Computed values

ordered Ba$_{0.75}$Sr$_{0.25}$ in P$\bar{6}$m2 by r2SCAN → unscreened plasma frequency 1.49 eV, Fermi velocity v$_{F}$ (rms) 3.44 ×10⁵ m/s, ρλ 83.9 ×10⁻¹⁶ Ω m², minimum plasma frequency 1.21 eV, largest intraband plasma frequency 1.94 eV, product of resistivity and electron mean free path along the most favourable axis 53.9 ×10⁻¹⁶ Ω m²
TiNi$_{4}$Pt intermetallic in F$\bar{4}$3m by r2SCAN → unscreened plasma frequency 3.00 eV, Fermi velocity v$_{F}$ (rms) 2.45 ×10⁵ m/s, ρλ 14.7 ×10⁻¹⁶ Ω m², degree of spin polarization of the current -11 %
Al8BC5 in R-3m by r2SCAN → unscreened plasma frequency 2.52 eV, Fermi velocity v$_{F}$ (rms) 3.38 ×10⁵ m/s, ρλ 34.7 ×10⁻¹⁶ Ω m², minimum plasma frequency 0.65 eV, largest intraband plasma frequency 3.05 eV, product of resistivity and electron mean free path along the most favourable axis 24.5 ×10⁻¹⁶ Ω m²
CoPd$_{2}$Ag intermetallic in P4/mmm by r2SCAN → unscreened plasma frequency 4.69 eV, Fermi velocity v$_{F}$ (rms) 4.26 ×10⁵ m/s, ρλ 11.4 ×10⁻¹⁶ Ω m², minimum plasma frequency 3.26 eV, largest intraband plasma frequency 5.26 eV, product of resistivity and electron mean free path along the most favourable axis 9.17 ×10⁻¹⁶ Ω m²